[DFT-r2SCAN] Pd3B2 (R-3c): volume of the unit cell (hexagonal axes) = 357.3 Å³, number of atoms in the cell = 30
[LAK] Cs2Mg2PAs (P4mm): volume of the unit cell (6 atoms) = 182.4 Å³
[TPSS] Ti2Mo2Ru (I4/mmm): volume of the unit cell (Z = 2) = 151.0 Å³
[rMS-RPBEl] SnO2 (Ibam): volume of the unit cell = 639.4 Å³, number of formula units Z = 12
[DFT-r2SCAN] NaCu2Si2 (I4/mmm): volume of the unit cell = 156.2 Å³, number of formula units Z = 2
[DFT (LDA)] Nb6IrNi (Pm-3): volume of the unit cell (Z = 1) = 128.1 Å³
[r²SCAN+D3(BJ)] MgHgTe2 (I-42d): volume of the unit cell (16 atoms) = 543.4 Å³
[DFT-PBEsol] Ge2Sn3C3 (Pm): volume of the unit cell = 141.5 Å³, number of formula units Z = 1
[HSEsol] lithium tetraselenophosphate (Li3PSe4) (I-43m): volume of the unit cell = 320.8 Å³, number of atoms in the cell = 16
[MACE-MPA-0 (machine-learned potential)] Co4Ni3Ga (I4/mmm): volume of the unit cell (Z = 2) = 180.4 Å³, volume per atom = 11.27 Å³
[DFT-r2SCAN] Ni4Ag (C2/m): volume of the unit cell = 119.7 Å³, number of formula units Z = 2, volume per atom = 11.97 Å³
[r²SCAN+rVV10] KTlCl4 (I4_1/a): volume of the unit cell (Z = 4) = 707.0 Å³